formula	space group	method	T_c (μ* = 0.10) [K]	T_c (μ* = 0.16) [K]
Ir1 Mg3	P6_3cm	r2SCAN	0.00	0.00
Ba1 In2 Pt1	Cmcm	PBEsol with spin–orbit coupling	0.11	0.00
Cu4 Sc3 Si4	Immm	r2SCAN	0.00	0.00
Ge7 Zr10	P-31m	r2SCAN	0.19	0.00
V2P	Pnma	r2SCAN	5.3	2.1
Li3 Pb1	Fm-3m	r2SCAN	1.2	0.32
Al2 Mg1 Si2	P-3m1	r2SCAN	0.00	0.00
Ca1 Ge2 Ir2	I4/mmm	r2SCAN	0.00	0.00
ZrVP	Pnma	r2SCAN	0.23	0.00
Rh1 Sn1 Th1	P-62m	PBEsol with spin–orbit coupling	0.00	0.00
Ba1 Pt1 Si1	P2_13	r2SCAN	0.00	0.00
Au1 Y2	Pnma	r2SCAN	0.83	0.18
LaSn2	Cmmm	PBEsol with spin–orbit coupling	1.4	0.46
Pt3 Sn4	R-3m	r2SCAN	0.58	0.12
C1 N1 Ti2	P4/mmm	r2SCAN	4.6	1.2
Nb2Ni	I4/mcm	r2SCAN	8.1	4.5